{"formula": "lanthanum zinc telluride (La2ZnTe)", "sg": "Cmcm", "xc": "r2SCAN+rVV10", "N(E_F) including spin-orbit coupling [per eV per atom]": 0.65}
{"formula": "Rb2CuCl4", "sg": "Cmce", "xc": "HSE06 hybrid DFT", "theoretical direct band gap [eV]": 3.05}
{"formula": "ordered Mg0.25Zn0.75Pt", "sg": "I4/mmm", "xc": "DFT (PBEsol)", "density of electronic states g(E) within roughly 0.2 eV on either side of the Fermi level [states/eV per atom]": 0.227}
{"formula": "Li-Sn compound Li7Sn2", "sg": "Cmmm", "case": "p-type carriers", "xc": "r2SCAN+SOC", "remark": "The undoped crystal's own electrons and holes change the coefficient by 10 μV/K or more up to 10²⁰ per cm³ at 300 K, up to 10²¹ at 600 K and up to 10²¹ at 900 K, and the second set's often at heavier doping and lower temperature too. Those values, of which some even have their sign reversed, hang on the overlap, and on giving electrons and holes the same relaxation time. r2SCAN can close a real gap. HSE06 gives these bands no gap", "Seebeck coefficient at 600 K and a carrier concentration of 1e+18 cm⁻³ [μV K⁻¹]": -10, "Seebeck coefficient at 600 K and a carrier concentration of 1e+19 cm⁻³ [μV K⁻¹]": -10, "Seebeck coefficient at 600 K and a carrier concentration of 1e+20 cm⁻³ [μV K⁻¹]": -9, "Seebeck coefficient at 600 K and a carrier concentration of 1e+21 cm⁻³ [μV K⁻¹]": -1}
{"formula": "AgPS", "sg": "Pnma", "xc": "r2SCANh", "cell volume per atom [Å³/atom]": 20.8}
{"formula": "Sc-Ni-Bi compound ScNiBi2", "sg": "P4/nmm", "case": "1.5 GPa", "xc": "r2SCAN meta-GGA", "density of electronic states g(E) within roughly 0.2 eV on either side of the Fermi level [states/eV per atom]": 0.582}
{"formula": "radium mercury oxide (RaHgO2)", "sg": "R-3m", "xc": "r2SCAN+rVV10", "Hg 5d PDOS per atom integrated over occupied states": 9.6, "centre of gravity of the occupied Hg 5d states with respect to the top of the valence band [eV]": -6.18, "O 2p PDOS per atom integrated over occupied states": 5.3, "centre of gravity of the occupied O 2p states with respect to the top of the valence band [eV]": -1.53}
{"formula": "Y6GaTe3Se2", "sg": "C2/m", "xc": "r2SCAN+rVV10", "imaginary dielectric function ε_2 (interband only) at 3 eV": 5.4, "imaginary dielectric function ε_2 (interband only) at 5 eV": 8.2}
{"formula": "MgTi2(PO4)3", "sg": "R-3c", "xc": "r2SCAN+U", "average Bader volume of Mg [Å^3]": 5.2, "average Bader volume of Ti [Å^3]": 7.4, "average Bader volume of P [Å^3]": 2.8, "average Bader volume of O [Å^3]": 15.7}
{"formula": "BaSrZnAs2", "sg": "Cmc21", "case": "electrons", "xc": "HSE06+SOC", "(PF/τ)_max (300 K) [×10¹⁰ W/(m K² s)]": 5.2, "(PF/τ)_max (600 K) [×10¹⁰ W/(m K² s)]": 13, "(PF/τ)_max (900 K) [×10¹⁰ W/(m K² s)]": 20}
{"formula": "lithium calcium gallium nitride (LiCaGaN2)", "sg": "P2_1/c", "case": "n-type conduction", "xc": "r2SCAN+SOC", "Seebeck coefficient at 900 K and a carrier concentration of 1e+18 cm⁻³ [μV K⁻¹]": -558, "Seebeck coefficient at 900 K and a carrier concentration of 1e+19 cm⁻³ [μV K⁻¹]": -367, "Seebeck coefficient at 900 K and a carrier concentration of 1e+20 cm⁻³ [μV K⁻¹]": -217, "Seebeck coefficient at 900 K and a carrier concentration of 1e+21 cm⁻³ [μV K⁻¹]": -121}
{"formula": "hafnium vanadium selenide (HfV2Se6)", "sg": "C2/m", "xc": "r2SCAN+rVV10", "bulk modulus [GPa]": 36}
{"formula": "Zn-Cu-In compound ZnCu4In", "sg": "F-43m", "xc": "PET-OMat-S (machine-learned potential)", "G_VRH [GPa]": 37.13, "E_Hill [GPa]": 99.45, "elastic stiffness coefficient c11 [GPa]": 142.6, "elastic stiffness coefficient c12 [GPa]": 83.36, "elastic stiffness coefficient c44 [GPa]": 43.21, "Hill-averaged Poisson ratio": 0.339}
{"formula": "CuNi2Ge4O12", "sg": "P-1", "xc": "r2SCAN+U", "theoretical direct band gap [eV]": 0.58}
{"formula": "nickel oxide (Ni12O13)", "sg": "C2/m", "xc": "r2SCAN+U+rVV10", "ΔE_f [eV/atom]": -1.12}
{"formula": "calcium palladium telluride (CaPdTe)", "sg": "P6_3mc", "xc": "r2SCAN meta-GGA", "Pd 4d PDOS per atom integrated over occupied states": 9.6, "palladium 4d band centre (filled states only, Fermi level at zero) [eV]": -3.48, "Te 5s PDOS per atom integrated over occupied states": 1.8, "tellurium 5s band centre (filled states only, Fermi level at zero) [eV]": -12.95, "Te 5p PDOS per atom integrated over occupied states": 4.9, "tellurium 5p band centre (filled states only, Fermi level at zero) [eV]": -4.50}
{"formula": "hafnium titanium nitride (Hf3TiN4)", "sg": "Pm-3m", "case": "double counting: following, bands: pbesol, kelvin: 600", "xc": "PBEsol+DMFT at 600 K, paramagnetic", "DMFT-calculated electronic gap of the paramagnet [eV]": 0.0, "m*/m_band (DMFT)": 1.16, "DMFT Sommerfeld coefficient C_el/T per formula unit [mJ/(mol K²)]": 8.1, "DMFT local moment m_loc on long timescales [μB]": 0.19, "instantaneous local moment from dynamical mean-field theory [μB]": 1.473}
{"formula": "Sr3ZnGe2O8", "sg": "P-3m1", "xc": "r2SCAN meta-GGA", "Ge–O nearest-neighbor distance [Å]": 1.71, "Zn–O nearest-neighbor distance [Å]": 2.08, "Sr–O nearest-neighbor distance [Å]": 2.29}
{"formula": "ordered TiTe1.5S0.5", "sg": "Pm", "xc": "r2SCAN+rVV10", "G-modulus [GPa]": 19.2, "elastic modulus [GPa]": 47.2, "Poisson's ratio": 0.23, "ρ [g/cm3]": 5.48, "B [GPa]": 24.5, "universal anisotropy index A^U": 2.4}
{"formula": "Y2MgAl2", "sg": "P4/mbm", "xc": "r2SCAN meta-GGA", "ρλ along the worst axis [×10⁻¹⁶ Ω m²]": 18.7}
{"formula": "Mn-Fe compound MnFe2", "sg": "C2/m", "xc": "r2SCAN meta-GGA", "Mn 3d PDOS at E_F (states/eV/Mn atom)": 0.41, "Fe 3d PDOS at E_F (states/eV/Fe atom)": 0.47}
{"formula": "NbRuGe", "sg": "Pnma", "xc": "r2SCAN meta-GGA", "free-carrier plasma frequency [eV]": 3.10, "Fermi velocity v_F (rms) [×10⁵ m/s]": 2.76, "λ × ρ_0 [×10⁻¹⁶ Ω m²]": 15.7, "minimum plasma energy ħω_p [eV]": 2.61, "largest intraband plasma frequency [eV]": 3.73, "resistivity × MFP along the best axis [×10⁻¹⁶ Ω m²]": 12.0}
{"formula": "titanium vanadium chromium nitride (Ti3VCrN5)", "sg": "R3m", "xc": "r2SCAN meta-GGA", "remark": "doubtful", "ΔE_f [eV/atom]": -1.57}
{"formula": "Mn-Ni-Rh compound Mn2NiRh9", "sg": "P4/mmm", "xc": "r2SCAN+SOC", "spin magnetization [T]": 0.20}